First-principles data

Q: What does r2SCAN with HSE06 band edges give for the Mg_In defect in tetragonal Ba3In2O6 in I4/mmm (growth conditions most conducive to defect formation)?
A: The E_f(q = +1, E_F = E_VBM) is 1.01 eV.

Task: estimate the r2SCANh result for triclinic ordered Cd0.0625Zn0.9375GeAs0.5P1.5 in P1.
Answer: E_f -0.3 eV per atom

Task: estimate the r2SCAN+rVV10 result for EuAg2GeSe4 in I222.
Answer: number of 4d electrons per silver atom in filled states 9.8, occupied Ag 4d band center relative to the valence band maximum -4.74 eV, number of 5d electrons per europium atom in filled states 1.3, number of 4f electrons per europium atom in filled states 7.0, occupied Eu 4f band center relative to the valence band maximum -0.22 eV and number of 4s electrons per germanium atom in filled states 1.3

Task: estimate the GGA-PBEsol result for orthorhombic IrPdO4 in Cmmm.
Answer: net magnetization 0.1 μB/atom

Task: estimate the AM05 result for tetragonal K3CrO8 in I-42m.
Answer: maximum local spin moment 0.944 μ_B

Task: estimate the r²SCAN result for tetragonal Ti2Pt2InBi in I-42d (temperature: 300 K).
Answer: median phonon MFP for thermal transport 130 nm, median group speed of heat-conducting phonon modes 2.0 km/s and median relaxation time of heat-carrying phonons 45 ps

Task: estimate the r²SCAN result for rhombohedral Be3B2 in R-3c.
Answer: cell volume per atom 8 Å³/atom

Task: estimate the r2SCAN+SOC result for mobile holes (h⁺) in monoclinic Ca2AlSbO6 in P2_1/c.
Answer: S (900 K, doping 1e+18 cm⁻³) 843 μV K⁻¹, S (900 K, doping 1e+19 cm⁻³) 645 μV K⁻¹, S (900 K, doping 1e+20 cm⁻³) 447 μV K⁻¹ and S (900 K, doping 1e+21 cm⁻³) 252 μV K⁻¹

Task: estimate the HSE result for a (20-1)-oriented monoclinic SrTi(PO4)2 surface in C2/c (terminated by half a plane of SrO2 over 2 O, from the bulk band edges).
Answer: surface EA 4.4 eV

Q: What does r2SCAN+rVV10 give for amorphous Al-Mg-Ca-O-N (cation ratio Al:Mg:Ca = 61:23:16, N/(N+O) = 0.47) (remark: a learned potential made the glass)?
A: The mean Born effective charge (BEC) on aluminum atoms is 2.48 e, the mean Born effective charge (BEC) on calcium atoms is 2.37 e, the mean Born effective charge (BEC) on magnesium atoms is 1.95 e, the mean Born effective charge (BEC) on nitrogen atoms is -2.36 e and the mean Born effective charge (BEC) on oxygen atoms is -2.07 e.

Q: What does GGA-PBEsol give for tetragonal NbZn2Ga in P4/mmm (uniaxial strain ∥ [100]: -2.25%, transverse dimensions constant)?
A: The lowest optical phonon frequency at Γ (imaginary shown as negative) is 151.3 cm-1.

Q: What does r2SCAN+rVV10 give for orthorhombic SrCaZnAs2 in Cmc2_1?
A: The incompressibility K is 48.6 GPa.

Q: What does r2SCAN+rVV10 with HSE06 band edges give for the AlB2-type yttrium disilicide (10-11)/InGaSb2(100) [zincblende (110)] interface (remark: this method failed a lab check: a barrier's change between two metals on one substrate)?
A: The Φ_Bn is 0.05 eV and the Φ_Bp is 0.07 eV.

Task: estimate the Boltzmann equation in r2SCAN+rVV10 result for rhombohedral CaGeTe2 in R-3m (temperature: 300).
Answer: r2SCAN BTE mode-averaged phonon linewidth normalized by frequency at 300 K 10.87 %

In the lab, ZnCl2 (hexagonal) shows a refractive index of 1.681 (at 589 nm, in the basal plane, 298 K). In the lab, ZnCl2 (phase not stated) shows a refractive index of 1.713 (single crystal, at 589.3 nm, along c, birefringent uniaxial form).
Q: What does r2SCAN and r2SCAN+rVV10 give for δ-zinc dichloride?
A: The n_a is 1.732, the n_b is 1.714 and the index of refraction for c-polarized light is 1.735.

Q: What does r²SCAN give for the Ti_Zr defect in hexagonal ZrCu2Ga in P6_3/mmc (substitution level 1/8)?
A: The substitutional energy is 0.6 eV.

Task: estimate the HSE result for tetragonal LiCoAlF6 in P4_2nm.
Answer: computed direct gap E_g^dir 5.29 eV

Q: What does r²SCAN give for the Cd_Al defect in cubic Cu3Al in Pm-3n (substitution level 1/8)?
A: The N(E) within ~0.4 eV of E_F is 0.290 states/eV per atom.

Q: What does r2SCAN+U+rVV10 give for monoclinic Cs5FeO4 in P2_1/c?
A: The stiffness matrix element C44 is 5.1 GPa, the stiffness matrix element C55 is 9.6 GPa, the stiffness matrix element C66 is 13.1 GPa, the stiffness matrix element C15 is 1.9 GPa, the stiffness matrix element C25 is 1.1 GPa and the stiffness matrix element C35 is -3.2 GPa.

Q: What does PET-OMat-S+D3(BJ) (machine-learned potential) give for SnGeSe4 in C2/m?
A: The cell volume per atom is 24 Å³/atom.

Q: What does r2SCAN+SOC give for holes in PbBAsO5 in P31?
A: The S (900 K, doping 1e+18 cm⁻³) is 767 μV K⁻¹, the S (900 K, doping 1e+19 cm⁻³) is 569 μV K⁻¹, the S (900 K, doping 1e+20 cm⁻³) is 370 μV K⁻¹ and the S (900 K, doping 1e+21 cm⁻³) is 173 μV K⁻¹.

Task: estimate the r²SCAN result for monoclinic Ta2Cu in P2_1/m.
Answer: lowest optical phonon frequency at Γ (imaginary shown as negative) 65.84 cm-1

Task: estimate the r²SCAN result for monoclinic Sc8ReAu2 in C2/m.
Answer: net magnetization 0.0 μB/atom

Task: estimate the r2SCAN with HSE06 band edges result for Ir vacancy in IrSbTe in P213 (in the growth that favours it most).
Answer: formation energy ΔE_f with the Fermi level at the center of the bandgap 2.35 eV

Q: What does r2SCAN+rVV10 give for BiCrBr6 in C2?
A: The E_f is -1.2 eV per atom.

Task: estimate the r²SCAN result for hexagonal La3NiFeS7 in P6_3.
Answer: linear pressure coefficient of E_g -22.6 meV/GPa, computed band gap volume deformation potential 1.18 eV, computed volume deformation potential of the minimum direct band gap 1.05 eV, log-log slope of magnetic moment versus volume 0.20 and incompressibility K 52.1 GPa

Task: estimate the r²SCAN result for monoclinic Ca3Ta2O8 in C2/c (temperature: 300 K).
Answer: κ_L along a 2.1 W/(m K), κ_L,b 1.8 W/(m K) and lattice thermal conductivity along the c axis 2.1 W/(m K)

Q: What does r2SCAN+rVV10 give for rhombohedral BaSrPtGe in R3m?
A: The number of 5p electrons per barium atom in filled states is 6.0, the normalized first moment of the occupied Ba 5p projected density of states about E_F is -14.09 eV, the number of 5d electrons per platinum atom in filled states is 9.2, the normalized first moment of the occupied Pt 5d projected density of states about E_F is -3.31 eV, the number of 4s electrons per germanium atom in filled states is 1.7 and the normalized first moment of the occupied Ge 4s projected density of states about E_F is -8.47 eV.

Task: estimate the r2SCAN+rVV10 result for YAgTeSe in Cmm2.
Answer: cell volume per atom 27 Å³/atom

Q: What does r2SCAN with HSE06 band edges give for N on In's site in InGa7N8 in Cm (in equilibrium with the phases into which the crystal would decompose)?
A: The E_f(q = +2, E_F = E_VBM) is 4.09 eV, the E_f(q = +1, E_F = E_VBM) is 4.71 eV and the E_f(q = 0, E_F = E_VBM) is 6.61 eV.

Q: What does r2SCAN+rVV10 give for Y5CuTe4 in I4/m?
A: The optical reflectivity R at 450 nm is 27 %, the optical reflectivity R at 550 nm is 28 %, the optical reflectivity R at 633 nm is 33 % and the optical reflectivity R at 650 nm is 33 %.

Task: estimate the GGA-PBEsol result for the neutral Ti_Cr defect in rhombohedral Cr3GaTiSe8 in R3m (26-site supercell).
Answer: N(E) within ~0.4 eV of E_F 0.270 states/eV per atom, spin polarization ratio near the Fermi energy -20.90 %, total magnetization of the cell 14.03 μ_B and maximum local spin moment 2.743 μ_B